Simulation summary

Q: What does PET-MAD-S 1.6+D3(BJ) (machine-learned potential) give for Ar (P63/mmc) (at 3 GPa) (remark: without LO-TO splitting)?
A: The top zone-centre optical mode is 151 cm-1.